CaRu4Sn6 (I-42m), Ga substituting for Sn (site 1 of 2), 1 in 18 by r2SCAN+SOC (remark: doubtful: it includes the strain energy of another functional's geometry) → substitution energy 0.5 eV
PtPd3Bi8 (R-3, rhombohedral), Ag substituting for Bi (next to 1 Bi and 3 Pd), substitution level 1/16 by MACE-MPA-0 (machine-learned potential) → substitution energy 1.0 eV
Nb2C (P-3m1), Cd substituting for Nb, 1 in 18 by vdW-DF3-opt1 (remark: doubtful: it includes the strain energy of another functional's geometry) → substitution energy 2.8 eV
LiZnBO3 (P-1), Ga substituting for B (site 2 of 2), 1 in 8 by AM05 (remark: doubtful: it includes the strain energy of another functional's geometry) → substitution energy 2.6 eV
Sr2GeTe4 (Ama2), P substituting for Te (site 3 of 3), 1 in 16 by GGA-PBEsol → substitution energy 1.7 eV
ZrCo2Zn (Fm-3m), Ni substituting for Co, 1 in 16 by r²SCAN → substitution energy -0.3 eV
cinnabar-type mercury(II) selenide (P3221, trigonal), Bi substituting for Se, substitution level 1/12 by r2SCAN+D3(BJ) → substitution energy 1.3 eV
YInO3 (P63cm), Au substituting for In, 1 in 6 by r²SCAN → substitution energy 4.9 eV